Calculated properties

Compound  Symmetry  Theory  E_hull [meV atom⁻¹]  Atomisation energy per atom [eV/atom]  Mass per unit volume [g/cm3]
Li3Cu3MnO8  R-3m  r²SCAN  39  4.24  4.77